First-principles data

formula	symmetry	method	result
Bi12GeO20	I23	DFT (PBEsol)	cell volume (Z = 2) 1036 Å³
tetragonal GaScAl$_2$N$_4$	I$\bar{4}$m2	r2SCAN meta-GGA	unit-cell volume 151.2 Å³; number of formula units Z 2
monoclinic Al$_2$B$_6$P$_2$Sb$_5$As	Cm	r2SCAN meta-GGA	unit cell volume (Z = 2) 586.3 Å³
orthorhombic Ti$_2$NiSi$_6$	Cmmm	r2SCAN meta-GGA	volume of the conventional unit cell 248.0 Å³; number of formula units Z 2
tetragonal Ti$_8$Ru$_3$Ag	P4/mmm	PET-OMat-S (machine-learned potential)	unit cell volume 190.7 Å³; number of formula units Z 1
rhombohedral YAlSe$_3$	R$\bar{3}$c	DFT (PBE)	unit cell volume (hexagonal axes, 30 atoms) 696.9 Å³
tetragonal BeFeSi	I4mm	HSE06 hybrid DFT	unit cell volume 56.47 Å³; number of formula units Z 2; volume per atom 9.411 Å³
orthorhombic SrNd$_2$O$_4$	Pnma	r2SCAN meta-GGA	unit cell volume (Z = 4) 445.8 Å³
rhombohedral CaMg$_2$Pd$_2$As$_2$	R$\bar{3}$m	r2SCAN meta-GGA	unit cell volume (hexagonal axes) 393.8 Å³; number of atoms in the cell 21
orthorhombic NbWO$_5$	Amm2	PET-OMat-S (machine-learned potential)	volume of the unit cell (14 atoms) 201.1 Å³; volume per atom 14.37 Å³
rock-salt ZrN	Fm$\bar{3}$m	DFT (PBEsol)	unit cell volume (8 atoms) 94.28 Å³
Hf3Zr3VBi2	P-62m	HSE12	cell volume (Z = 1) 199.7 Å³